When orthorhombic Ba4O8RhSb (space group Cmmm) is calculated with r2SCAN+SOC (remark: The undoped crystal's own electrons and holes change the coefficient by 10 μV/K or more up to 10¹⁹ per cm³ at 600 K and up to 10²⁰ at 900 K, and the second set's often at heavier doping and lower temperature too. Those values, of which some even have their sign reversed, hang on the gap, and on giving electrons and holes the same relaxation time. r2SCAN usually makes a gap too narrow. HSE06 gives these bands a gap of 1.84 eV), the undoped Seebeck coefficient (a, 300 K) is -607 μV/K, the undoped Seebeck coefficient (a, 600 K) is -388 μV/K, the undoped Seebeck coefficient (a, 900 K) is -304 μV/K, the undoped Seebeck coefficient (b, 300 K) is 956 μV/K, the undoped Seebeck coefficient (b, 600 K) is 567 μV/K and the undoped Seebeck coefficient (b, 900 K) is 417 μV/K. When a tetragonal CoFe3Pt4(110) slab (space group P4/mmm) (film thickness 3.8 Å) is calculated with PBEsol+DMFT, the largest lasting moment of a d shell in the paramagnet is 3.000 μB and the largest instantaneous moment of a d shell is 3.110 μB. When tetragonal AgCuGeTe4Zn (space group I-4) ((001)-plane biaxial strain: +1%) is calculated with hybrid DFT (HSE06) (remark: doubtful), the calculated band gap is 0.34 eV. When GaN/AlGaN (37.5% Al), strained to Al0.5625Ga0.4375N (0001) is calculated with HSE06+SOC, the electron barrier from the first layer into the second is 0.437 eV, the calculated first layer's gap is 3.293 eV and the calculated second layer's gap is 4.073 eV.